Simulation summary

Task: estimate the r2SCAN meta-GGA result for the (010) surface of La2PtCu in Pmc21 (ending in LaCu over LaCu and, on the other side, ending in LaPt over LaPt).
Answer: mean surface excess energy per unit area 0.93 J/m^2 and mean tensile surface stress τ (in-plane average) 1.1 N/m

Task: estimate the r²SCAN shifted to the HSE06 gap result for Cr3CsS3 in No. 176.
Answer: no(589 nm) 2.55 and refractive index along the c axis at 589 nm 4.24

Q: What does r2SCAN meta-GGA give for Au2CaGe in No. 63?
A: The volume-specific absorption cross-section σ_abs/V of a small sphere in H₂O (400–700 nm) is 13 μm²/μm³ and the volume-specific absorption cross-section σ_abs/V of a small sphere in H₂O (700–1350 nm) is 6.3 μm²/μm³.

Q: What does r2SCAN meta-GGA give for ScGa in Cmmm?
A: The magnetization M is 0.0 Bohr magnetons per atom.

Task: estimate the r²SCAN+rVV10 result for Pu3IBr7 in No. 8.
Answer: saturation magnetic polarisation Js 0.45 T and degree of spin polarisation at the Fermi energy 100 %

Task: estimate the r2SCAN meta-GGA result for Y4SiN4 in Cmcm (remark: the magnetic order is undecided).
Answer: site magnetic moment (max.) 0.07 μB, saturation magnetic polarisation Js 0.03 T and absolute value of the spin polarization at EF 5 %

Task: estimate the HSE06 hybrid DFT result for interstitial Ti in HfTiO4 in P2/c.
Answer: (4+/3+) transition level above the valence band 3.26 eV, (4+/3+) transition level below the conduction band 1.57 eV, (3+/2+) triple donor level above the valence band 3.61 eV, (3+/2+) triple donor level below the conduction band 1.22 eV, (2+/+) double donor level above the valence band 4.00 eV and (2+/+) double donor level below the conduction band 0.83 eV

Q: What does r²SCAN+rVV10 give for Y2B6O10(OH)4·H2O in No. 15?
A: The EFG Vzz (Y) is -4.69 ×10²¹ V/m² and the yttrium electric field gradient (EFG) asymmetry parameter is 0.92.

Task: estimate the r2SCAN meta-GGA result for AgZr6Sb2 in No. 189.
Answer: ⟨q_Bader⟩(Zr) 0.98 e, ⟨q_Bader⟩(Ag) -2.11 e and ⟨q_Bader⟩(Sb) -1.87 e

Q: What does r²SCAN+rVV10 shifted to the HSE06 gap give for TlNCl in No. 71?
A: The direct absorption edge (α = 1 μm⁻¹) is 4.32 eV, the computed absorption onset relative to the band gap is 0.27 eV, the direct absorption edge (α = 10 μm⁻¹) is 4.63 eV, the linear absorption coefficient (direct transitions, 589 nm) is 0.00 per μm and the ideal PCE at 0.5 μm absorber thickness (direct transitions only) is 0.0 %.

Q: What does r²SCAN with HSE06 band edges give for interstitial O in Hf3ZrO8 in P1 (in the growth that favours it most)?
A: The midgap formation energy is 1.38 eV.

Q: What does r²SCAN + spin-orbit coupling give for YClF2 in Cmcm?
A: The valence-band spin splitting Δv is 0.00 meV, the spin-splitting parameter α of the valence band is 0.00 eV Å, the conduction-band spin splitting is 0.00 meV and the spin-splitting coefficient α for conduction electrons is 0.00 eV Å.

Q: What does rev-vdW-DF2 give for a 2D sheet of rhombohedral tungsten disulfide (1 layer)?
A: The cleavage energy is 0.4 J/m^2.

Q: What does r2SCAN meta-GGA give for Hf2MnLi2Se6 in No. 12?
A: The ⟨q_Bader⟩(Li) is 0.91 e, the ⟨q_Bader⟩(Mn) is 1.20 e, the ⟨q_Bader⟩(Hf) is 2.13 e and the ⟨q_Bader⟩(Se) is -1.21 e.

Q: What does r2SCAN meta-GGA give for Ir2RhY4 in No. 166?
A: The ⟨q_Bader⟩(Y) is 1.58 e, the ⟨q_Bader⟩(Rh) is -1.42 e and the ⟨q_Bader⟩(Ir) is -2.45 e.

Task: estimate the r²SCAN+rVV10 result for Tl3Ce2USe6 in C2/m.
Answer: electron effective mass me* along the b direction 8.9 m₀ and electron mass parallel to the a-axis 9.0 m₀